Calculated properties

Compound & Space group & System & Functional & Bulk modulus [GPa] \\
\hline
Ba$_2$LaInTe$_4$ & P2/m & - & r2SCAN+rVV10 & 34 \\
TaCr$_2$B$_6$ & P6/mmm & - & DFT (r2SCAN) & 251 \\
ZnBeS$_2$ & I$\bar{4}$2d & - & DFT (r2SCAN) & 88 \\
NaLiGa$_6$Sn$_2$P$_8$ & P3m1 & - & r2SCAN+rVV10 & 61 \\
FeB-type TiSi & Pnma & - & DFT (PBEsol) & 156 \\
A15 trichromium silicide & - & - & hybrid DFT (HSE06) & 97 \\
Co$_2$CrIn & Fm$\bar{3}$m & - & DFT (r2SCAN) & 129 \\
KThIr$_3$Si$_3$ & P4/nmm & - & r2SCAN+rVV10 & 35 \\
V$_2$Ru$_3$Ge$_2$ & R3m & - & DFT (r2SCAN) & 229 \\
C$_9$H$_{10}$AgNO$_2$ & P2$_1$ & - & r2SCAN+rVV10 & 19 \\
Cs$_2$Ca$_2$BiSb & P4mm & - & r2SCAN+rVV10 & 19 \\
PdPt$_3$B$_2$ & Pm & - & DFT (r2SCAN) & 222 \\
SrAuF6 & P-1 & - & DFT (r2SCAN) & 47 \\
TiPd$_6$Zn$_5$ & P2/m & - & DFT (r2SCAN) & 163 \\
BiTaO4 & P-1 & - & DFT (r2SCAN) & 102 \\
Ba$_2$CaCuCr$_2$F$_{14}$ & C2/c & - & r2SCAN+U & 61 \\
AcO & P-3m1 & - & r2SCAN+rVV10 & 51 \\
LiIn3GaP3TeS & C2 & - & r2SCAN+rVV10 & 54 \\
Sc$_2$CuGa$_8$ & P4/mmm & - & DFT (r2SCAN) & 85 \\
Pd$_3$S$_4$ & Fd$\bar{3}$m & - & DFT (r2SCAN) & 114 \\
LaMnF$_5$ & C2/c & - & r2SCAN+U & 78 \\
ordered Hf$_{0.8}$Ti$_{0.2}$N & R$\bar{3}$m & - & DFT (r2SCAN) & 278 \\
NaIn$_3$S$_5$ & Pbam & - & DFT (r2SCAN) & 57 \\
Sr$_2$NiTaO$_6$ & Fm$\bar{3}$m & - & r2SCAN+U & 160 \\
CuCoTe$_2$ & P$\bar{3}$m1 & - & DFT (r2SCAN) & 80 \\
ordered Cd$_{0.5}$Zn$_{0.5}$O & P3m1 & - & DFT (r2SCAN) & 131 \\
Ba$_3$MgO & Pm$\bar{3}$m & - & SOGGA & 30 \\
AgZrSnS$_4$ & Imma & - & DFT (r2SCAN) & 66 \\
ZrNbGaC & P3m1 & P3m1 order with 33% unlike pairs & PET-OMat-S (machine-learned potential) & 145 \\
CuInGa4Se8 & P-42m & - & r2SCAN+rVV10 & 47 \\
SrInGe & P6$_3$/mmc & - & DFT (r2SCAN) & 42 \\
La6Al3S14 & P3 & - & DFT (r2SCAN) & 62 \\